Simulation summary

Crystal & Symmetry & Theory & Remark & Result \\
\hline
Na2CrTi2Te6 & P-1 & r2SCAN+rVV10 & - & net moment 4.00 μB per formula unit \\
Y2MoWO8 & C2 & r2SCAN & another spin order may be lower & magnetic moment 2.00 μB/formula unit \\
PtEuSi$_{3}$ & I4mm, tetragonal & PBE & - & total magnetic moment per formula unit 0.00 μB \\
NbO(AsO4) & P4/n & r2SCAN & - & magnetic moment per formula unit 0.00 μB \\
Ni3PdS4 & P42/m & PBE & - & total spin moment 0.00 μB/formula unit \\
AgNaGeF$_{6}$ & Pnn2, orthorhombic & HSE06 & - & total magnetic moment per formula unit 0.00 μB \\
V3Mn2Ru & P4/mmm & r2SCAN & - & total magnetic moment 0.05 μB per formula unit \\
Lu$_{2}$NBr$_{2}$ & R-3m, rhombohedral & rev-vdW-DF2 & - & total spin moment per formula unit 0.00 μB \\
Bi2InTe3Cl3 & Cm & r2SCAN+rVV10 & - & magnetic moment per formula unit 0.00 μB \\
V2MnCo2Si & I41/amd & r2SCAN & the magnetic order is undecided & total magnetic moment 0.00 μB/formula unit \\
CoMgSr$_{3}$O$_{6}$ & R-3c, rhombohedral & r2SCAN+U & - & net moment 0.00 μB/formula unit \\
TaFeSe$_{4}$ & P-6m2, hexagonal & LDA & another spin order may be lower & magnetic moment 1.45 μB/formula unit \\
Co$_{5}$Fe$_{3}$ & Pmm2, orthorhombic & PBE & another spin order may be lower & magnetic moment 16.70 μB per formula unit \\
ZnRb$_{2}$Cs$_{2}$P$_{2}$ & R-3m, rhombohedral & HSEsol & - & net moment per formula unit 0.00 μB \\
marcasite-type NiSe$_{2}$ & - & r2SCAN & - & net moment per formula unit 0.00 μB \\
Pb$_{3}$NiEu & I4mm, tetragonal & r2SCAN & another spin order may be lower & total spin moment 6.99 μB/formula unit \\